First-principles data

Formula  Space group  Case  Theory  Remark  Result
Zn<sub>2</sub>SnS<sub>4</sub>  I-42m  conduction-band electrons  r2SCAN+SOC  -  S (300 K, doping 1e+18 cm⁻³) -332 μV/K; S (300 K, doping 1e+19 cm⁻³) -152 μV/K; S (300 K, doping 1e+20 cm⁻³) -44 μV/K
ErBi<sub>2</sub>O<sub>4</sub>I  P4/mmm  conduction-band electrons  r2SCAN+SOC  -  S (300 K, doping 1e+18 cm⁻³) -329 μV/K; S (300 K, doping 1e+19 cm⁻³) -148 μV/K; S (300 K, doping 1e+20 cm⁻³) -41 μV/K
BaGaAsO  P6<sub>3</sub>mc  conduction-band electrons  HSE06+SOC  -  S (300 K, doping 1e+18 cm⁻³) -374 μV/K; S (300 K, doping 1e+19 cm⁻³) -190 μV/K; S (300 K, doping 1e+20 cm⁻³) -42 μV/K
Cu<sub>2</sub>InGaTe<sub>2</sub>Se<sub>2</sub>  C2  conduction-band electrons  r2SCAN+SOC  The undoped crystal's own electrons and holes change the coefficient by 10 μV/K or more up to 10¹⁸ per cm³ at 600 K and up to 10¹⁹ at 900 K, and the second set's often at heavier doping and lower temperature too. Those values hang on the gap, and on giving electrons and holes the same relaxation time. r2SCAN usually makes a gap too narrow. HSE06 gives these bands a gap of 0.84 eV  S (300 K, doping 1e+18 cm⁻³) -150 μV/K; S (300 K, doping 1e+19 cm⁻³) -54 μV/K; S (300 K, doping 1e+20 cm⁻³) -46 μV/K
Cu<sub>2</sub>InAlSe<sub>4</sub>  I-4  conduction-band electrons  HSE06+SOC  -  S (300 K, doping 1e+18 cm⁻³) -243 μV/K; S (300 K, doping 1e+19 cm⁻³) -89 μV/K; S (300 K, doping 1e+20 cm⁻³) -24 μV/K
CaIr2Ge2  I4/mmm  holes  r2SCAN+SOC  The undoped crystal's own electrons and holes change the coefficient by 10 μV/K or more up to 10²¹ per cm³ at 300 K, up to 10²¹ at 600 K and up to 10²¹ at 900 K, and the second set's often at heavier doping and lower temperature too. Those values, of which some even have their sign reversed, hang on the overlap, and on giving electrons and holes the same relaxation time  S (300 K, doping 1e+18 cm⁻³) -1 μV/K; S (300 K, doping 1e+19 cm⁻³) -1 μV/K; S (300 K, doping 1e+20 cm⁻³) -1 μV/K; S (300 K, doping 1e+21 cm⁻³) -1 μV/K
SrNb<sub>2</sub>O<sub>6</sub>  P2<sub>1</sub>/c  p-type carriers  r2SCAN+SOC  The holes are so heavy that they may hop rather than move in bands, which the calculation assumes  S (300 K, doping 1e+18 cm⁻³) 775 μV/K; S (300 K, doping 1e+19 cm⁻³) 577 μV/K; S (300 K, doping 1e+20 cm⁻³) 380 μV/K; S (300 K, doping 1e+21 cm⁻³) 188 μV/K
PtN<sub>2</sub>S<sub>2</sub>  C2/m  p-type carriers  r2SCAN+SOC  -  S (300 K, doping 1e+18 cm⁻³) 794 μV/K; S (300 K, doping 1e+19 cm⁻³) 596 μV/K; S (300 K, doping 1e+20 cm⁻³) 397 μV/K; S (300 K, doping 1e+21 cm⁻³) 196 μV/K